When Cu3AlSe4 in I-42m is calculated with DFT (r2SCAN), the states at the Fermi level per eV per atom of its element (Cu 3d) is 0.77, the states at the Fermi level per eV per atom of its element (Al 3p) is 0.067 and the states at the Fermi level per eV per atom of its element (Se 4p) is 0.87. When BaSr2Po3 in P-3m1 is calculated with r2SCAN+rVV10 shifted to the HSE06 gap, the refractive index at long wavelengths is 2.53, the electronic permittivity is 6.41, the refractive index at 589 nm is 2.87, the birefringence at long wavelengths is 0.006, the birefringence at 589 nm is 0.014 and the onset of direct absorption at 1 per μm is 2.51 eV. We ran r2SCAN+rVV10 on NaCu2ThCl8 in P-1 and found that its formation energy is -1.69 eV per atom. We ran r2SCAN+D3(BJ) on Ba2SH2 in P-3m1 (under 4.5 GPa) and found that its static dielectric constant is 9.0.